First-principles data

| Crystal | Space group | Functional | Remark | Result |
|---|---|---|---|---|
| 1L-BiOI contacted by Au(111) | - | r²SCAN+rVV10 | - | unrelaxed work of adhesion 0.434 J/m²; vertical separation d_z at the interface 3.16 Å; work function Φ of the contact 5.27 eV; vacuum level shift on adding the 2D layer -0.750 eV |
| YMn₃(BO₃)₄ | R3 | r²SCAN+U | - | average manganese spin moment with its induced spin polarisation included 4 μ_B |
| Eu₂Tl₃In | P3m1 | DFT (r2SCAN) | - | distance between the nearest thallium and indium atoms 3.00 Å; Tl–Tl nearest-neighbor distance 3.03 Å; distance between the nearest europium and thallium atoms 3.31 Å |
| MgCdO₂ | Pmmn | PET-OMAD-S (machine-learned potential) | - | lowest zone-center optical phonon frequency (negative if imaginary) 86.24 cm⁻¹; lattice thermal conductivity at 300 K, averaged over x, y and z 5.600 W/m·K; directionally averaged lattice thermal conductivity at 300 K without isotope scattering 5.652 W/m·K |
| Ra₂MnCl₆ | P2₁/c | hybrid DFT (HSE06) | - | largest unsigned sphere-projected magnetic moment among manganese sites 4.47 μ_B |
| NaCl(100)/BaSi₂O₅(100) junction | - | r²SCAN+rVV10 | - | work of separation per unit area 0.318 J/m²; shortest distance across the interface 2.37 Å; interfacial dipole 1.52 eV |
| Ca₆N₃HBr₂ | P3̄m1 | hybrid DFT (HSE06) | - | computed smallest direct gap 3.31 eV; computed fundamental gap including spin–orbit effects 3.31 eV |
| AlAs(001) covered by AuCu | - | r²SCAN with HSE06 band edges | this method failed its lab check | Schottky barrier to the conduction band 1.02 eV; Schottky barrier to the valence band 0.97 eV |
| ZrTa₃C₃Si | R3m | DFT-LDA | - | density of states within about 0.2 eV of the Fermi energy 0.482 states/eV per atom |
| Ag2PbMnF8 | P2/m | r²SCAN+U shifted to the HSE06 gap | - | RI at 589 nm (along b) 2.03; index of refraction at 589 nm approximately perpendicular to the bc-plane 2.05; n at 589 nm along the indicatrix axis 4° from the crystallographic c axis 2.17 |
| SrPd4Ag2 | I4/mmm | DFT (r2SCAN) | - | width of the energy range where the principal components of Re ε differ in sign 0.00 eV; average interband ε₂ between 800 and 2500 nm 31 |
| Zn4Se3S | R3m | DFT (r2SCAN) | - | highest thickness-shear piezoelectric coupling K² 0.0 %; maximum e_31,f 0.03 C/m²; maximum thin-film energy harvesting figure of merit 0 GPa |